First-principles data

Al3MgN5Si (space group P21) / r2SCAN+rVV10 / mean atomic volume 10.4 Å³ per atom
chalcopyrite AlGaP2, +1.5% biaxial strain in the (001) plane / DFT-PBEsol / mean atomic volume 20.6 Å³ per atom
GeAs2 (germanium diarsenide) (space group Pbam) / r2SCAN+D4 / mean atomic volume 24.2 Å³ per atom
O8PbSn3 (space group P3221) / DFT-r2SCAN / mean atomic volume 16.6 Å³ per atom
Rh2ZnB (space group Cmcm) / DFT-r2SCAN / mean atomic volume 11.8 Å³ per atom
alpha-ThSi2-type lanthanum disilicide (space group I41/amd) / revPBE+D3 / mean atomic volume 20.5 Å³ per atom
Hf2PdSb3 (space group P-4m2) / DFT-PBEsol / mean atomic volume 21.5 Å³ per atom
Sm3Ga5O12 (space group Ia-3d) / DFT-r2SCAN / mean atomic volume 12.0 Å³ per atom
LaPdGe2Si (space group I4mm) / DFT-r2SCAN / mean atomic volume 19.6 Å³ per atom
C17H13BrO2Se (space group P-1) / r2SCAN+rVV10 / mean atomic volume 10.3 Å³ per atom
Bi2F8Fe (space group C2/m), +0.5% biaxial strain in the (001) plane / PET-OMat-S (machine-learned potential) / mean atomic volume 15.3 Å³ per atom
Cl6NaRb2Tl (space group R-3) / DFT-HSE06 / mean atomic volume 30.0 Å³ per atom
HfInNZr (space group P-3m1) / mBEEF / mean atomic volume 16.8 Å³ per atom
HSY (space group P-6m2) / DFT-r2SCAN / mean atomic volume 15.2 Å³ per atom
MgO6Ra2Ru (space group Fm-3m) / DFT-r2SCAN / mean atomic volume 13.7 Å³ per atom
LaY2Mg3 (space group P4/mmm) / DFT-r2SCAN / mean atomic volume 29.0 Å³ per atom